1. Y₂ZrO₅ (C2/c, monoclinic), +2.25% biaxial strain in (001), no Poisson relaxation: PBEsol total energy per atom referenced to zero strain 15.99 meV/atom, average in-plane normal stress (+ tensile, − compressive) 7.909 GPa
2. Mn3AuZn (I4mm): r2SCAN √⟨v_F²⟩ 5.06 10⁵ m/s
3. In₂ScN₃ (P3̄m1, trigonal): PBEsol directional harmonic mean hole mass ⟨1/mh*⟩⁻¹ 0.402 m0, Hill-averaged shear modulus GH 110.0 GPa, Hill Young's modulus EH 276.7 GPa, single-crystal elastic constant C11 366.9 GPa, single-crystal elastic constant C12 113.2 GPa
4. ordered CsSnBr₀.₅Cl₂.₅ (P2₁/c, monoclinic): r²SCAN+rVV10 average volume per atom 34.0 Å3/atom
5. NaMoO₂ (P1̄, triclinic): r²SCAN+U formation energy -1.78 eV per atom
6. Dy2PdPt3In2 (R3m): PBE modulus of rigidity (G) 23.9 GPa, tensile modulus 67 GPa
7. LiCr₂O₄ (Pmc2₁, orthorhombic), double counting: following, kelvin: 600: PBEsol+DMFT at 600 K magnetic-ion PDOS normalized to the total DOS at the poorer DMFT gap edge (0 when the gap is absent or determined by a wide band) 62 %, site-averaged persistent magnetic moment μ_Cr in DMFT 2.4 μ_B
8. Ba₂ZnMoO₆ (Fm3̄m, cubic), gap: HSE06, wavelength: 589, thickness: 500: r²SCAN with independent particles and HSE06's gap spread of the absorption onset energy E_onset between polarisations 0.00 eV, α at λ = 589 nm 0.00 per μm, photovoltaic efficiency limit for an absorber thickness of 500 nm 0.3 %, high-frequency dielectric constant ε∞ in the independent-particle approximation 5.05, V-number 17.5